1. NaHg2ScO4 in C2/m: an optimally tuned hybrid (PBE-based, with a spin-orbit correction) calculated excess of the least direct gap over the band gap, by the optimally tuned hybrid 0.31 eV
2. W3S4Se2 in P3m1, point defect Se_{i}^{0}, calculated in a cell of 36 atoms: PBE+D3(BJ) largest shift of a host atom 1.704 Å
3. GdU2O5F in Imm2: DFT (r2SCAN) volume 13.7 Å³ per atom
4. zinc-blende gallium(III) arsenide, +3% biaxial strain in (111), no Poisson relaxation: MS2 calculated band gap 0.38 eV [expt.: unstrained GaAs (cubic, F-43m): band gap = 1.4 eV (298 K)]
5. Cs2CuAcCl6 in Fm-3m: r2SCAN+rVV10 calculated least direct gap 2.93 eV
6. BaBiO2I in Cmcm: G0W0 with the Bethe-Salpeter equation (from r2SCAN) (remark: estimated for the indirect exciton, with the direct one at 4.05 eV) calculated optical gap by G0W0 and the Bethe-Salpeter equation 3.80 eV
7. Cs2LiTlF6 in Fm-3m, element: Li: a learned potential, harmonic, on a structure that the potential relaxed and DFT didn't lowest optical phonon at Γ (negative if imaginary) by a learned potential 85 cm⁻¹, highest phonon at Γ without the LO shift by a learned potential 469 cm⁻¹, lowest phonon among the waves that double the cell (negative if imaginary) by a learned potential 28 cm⁻¹, most imaginary phonon (negative, or 0 if there is none) by a learned potential -19 cm⁻¹, top of the phonon spectrum by a learned potential 469 cm⁻¹
8. YCuSi in P-6m2: phonons alone in r2SCAN, at 300 K mean free path of electrons at 300 K in r2SCAN 6.7 nm
9. CsBa2GeS4Cl in P21/c: r2SCAN+rVV10 net moment 0.00 μB per atom
10. MgCdPN3 in P21: HSEsol calculated least direct gap 4.31 eV, density 5.06 g/cm³
11. Mn2Ni2Ga in I4mm: DFT (r2SCAN) (remark: the magnetic order is undecided) net moment 1.79 μB per atom
12. InScAl2N4 in R-3m: DFT-PBEsol mean electron mass 0.48 electron masses